DFT results

orthorhombic N2PrTi (Pmmn) by DFT-r2SCAN -> volume of the conventional unit cell (8 atoms) 109.5 Å³, volume per atom 13.69 Å³
orthorhombic HfOsW (Cmmm) by DFT-PBE -> volume of the conventional unit cell 609.1 Å³, number of atoms in the cell 36
monoclinic Ag2GeHgSTe3 (Cm) by r²SCAN+rVV10 -> volume of the conventional unit cell 463.4 Å³, number of atoms in the cell 16
rhombohedral Ta4W3 (R3m) by EAM (force field) (remark: doubtful: it relaxed to a cell whose proportions differ from the given one's by over 8%) -> volume of the conventional unit cell (hexagonal axes) 369.2 Å³, number of atoms in the cell 21
monoclinic Hf2MoV2W (C2/m) by DFT-PBE -> volume of the conventional unit cell 206.9 Å³, number of formula units Z 2
orthorhombic La2N3Si (Cmce) by DFT-r2SCAN -> volume of the conventional unit cell 718.1 Å³, number of formula units Z 8
trigonal AlMn2O9Sr3 (P-3m1) by r²SCAN+U -> volume of the conventional unit cell 164.7 Å³, number of atoms in the cell 15, volume per atom 10.98 Å³
monoclinic GeO4Pd (P2/m) by DFT-r2SCAN -> volume of the conventional unit cell (Z = 1) 59.76 Å³, volume per atom 9.960 Å³
orthorhombic LiNO2 (Imm2) by DFT-r2SCAN -> volume of the conventional unit cell (8 atoms) 79.41 Å³
rhombohedral Br6CaIn2Pb (R3) by DFT-PBEsol -> volume of the conventional unit cell (hexagonal axes) 1066 Å³, number of formula units Z 3
orthorhombic F5FeGa (Immm) by r²SCAN+U -> volume of the conventional unit cell 177.9 Å³, number of formula units Z 2, volume per atom 12.71 Å³
monoclinic Al2AsB2NP2 (C2) by PET-OMat-S (machine-learned potential) -> volume of the conventional unit cell (16 atoms) 222.5 Å³